Task: estimate the HSEsol result for stannite-type Cu2ZnGeTe4.
Answer: calculated lowest direct band-gap energy E_dir 0.580 eV

Task: estimate the r2SCAN result for RbAuSeTe2 in C2/c.
Answer: average volume per atom 35.8 Å3/atom